DFT results

We ran PET-MAD-S 1.6 (machine-learned potential) on GaAl3AsSb3 in Cm and found that its volume of the conventional unit cell is 442.8 Å³ and its number of formula units Z is 2.

We ran HSE06 on Al4Ru5Ta in P4/mmm and found that its volume of the conventional unit cell (Z = 1) is 137.1 Å³ and its volume per atom is 13.71 Å³.

When Cu2NbS4Tl in Ama2 is calculated with PBEsol, the volume of the conventional unit cell (Z = 4) is 708.3 Å³ and the volume per atom is 22.13 Å³.

We ran r2SCAN on Al5Ti4 in I4/mmm and found that its volume of the conventional unit cell is 288.5 Å³ and its number of formula units Z is 2.